Calculated properties

According to r2SCAN+rVV10, HgGeSb$_{2}$ in I$\bar{4}$2d has a plasma energy ħω_p of 0.46 eV, a √⟨v_F²⟩ of 3.48 ×10⁵ m/s, a figure of merit ρ$_{0λ}$ of 884 ×10⁻¹⁶ Ω m², a minimum unscreened plasma frequency of 0.45 eV, a ħω_p (max) of 0.46 eV and a ρλ along the most favorable axis of 865 ×10⁻¹⁶ Ω m².
According to r2SCAN+rVV10, SrCa2ZnSe4 in Cmcm (remark: has imaginary modes; without LO-TO splitting) has a highest-frequency Γ mode without LO–TO splitting of 258 1/cm.